Computed values

USnN (P4/nmm) | r²SCAN | unit cell volume: 123.4 Å³ | number of formula units Z: 2
intermetallic CsMg₂AuBi₂ (I4/mmm) | r²SCAN+rVV10 | cell volume V (Z = 2): 423.4 Å³ | volume per atom: 35.28 Å³
Bi1 Ge1 O6 Sb1 (P312) | HSE | unit-cell volume: 114.2 Å³ | number of atoms in the cell: 9
Ge1 Mo2 Pd2 Si1 (Pmc2₁) | GGA-PBEsol | cell volume: 173.1 Å³ | number of formula units Z: 2
SrCuCl4 (I4/mcm) | GGA-PBEsol | unit cell volume: 579.1 Å³ | number of atoms in the cell: 24
intermetallic TaW₄Ir₅ (P4/mmm) | GGA-PBEsol | volume of the conventional unit cell: 148.9 Å³ | number of atoms in the cell: 10
magnesium arsenide (MgAs₂) (I4₁22) | r²SCAN | volume of the conventional unit cell (12 atoms): 289.8 Å³ | volume per atom: 24.15 Å³
Cu2 Ge1 Hg1 S2 Se2 (Fmm2) | r²SCAN+D3(BJ)-ATM | unit cell volume: 679.8 Å³ | number of formula units Z: 4
intermetallic HfW₃ (P4/mmm) | r²SCAN+SOC | unit cell volume (Z = 1): 67.41 Å³
intermetallic LiNbCoAl (F4̄3m) | HSE | conventional cell volume: 203.4 Å³ | number of atoms in the cell: 16 | volume per atom: 12.71 Å³
KTlAl2I8 (R-3) | r²SCAN+rVV10 | volume of the conventional unit cell (hexagonal axes): 1535 Å³ | number of atoms in the cell: 36 | volume per atom: 42.64 Å³
hafnium vanadium tungsten silicide (Hf₂VWSi₄) (Pmmm) | GGA-PBE | unit-cell volume: 125.0 Å³ | number of atoms in the cell: 8
Ba2Mg3Zn (R-3m) | r²SCAN | conventional cell volume (hexagonal axes): 570.4 Å³ | number of atoms in the cell: 18 | volume per atom: 31.69 Å³
scandium tin telluride (Sc₂SnTe) (R3m) | GGA-PBEsol | cell volume (hexagonal axes, Z = 3): 300.3 Å³
zirconium oxide (Zr₂O) (P3̄m1) | HISS | conventional cell volume (Z = 1): 47.48 Å³
F1 P5 Sr8 (P1) | r²SCAN+rVV10 | unit cell volume (14 atoms): 392.3 Å³ | volume per atom: 28.02 Å³